At the r²SCAN level, a neutral N vacancy in Nb3N (Pnma) shows a formation energy of a vacancy of the most electronegative species of 4.34 eV and a vacancy-induced change in total magnetic moment of 0.00 μ_B.